Simulation summary

[r2SCAN meta-GGA] monoclinic GeTe₂O₆ (space group P2₁/c): static permittivity that screens a point charge = 8.3